| Crystal | Symmetry | System | Method | Result |
|---|---|---|---|---|
| AlTiCN | P3m1 | keeping the AlWCN lattice | LDA | calculated Eg 1.0 eV |
| ThCoSb | P6₃mc | - | r2SCAN | density 10.11 g/cm³; decomposition energy (negative if stable) 111 meV/atom; cohesive energy per atom 5.03 eV/atom; D(EF) 0.41 per eV per atom |
| ThCo₂B₂N | I4/mmm | - | r2SCAN | ρph(300 K) along the best-conducting direction (r2SCAN) 19.25 uOhm cm |
| FeHPO4 | P21 | - | r2SCAN+U+rVV10 | V/N 10 Å^3/atom |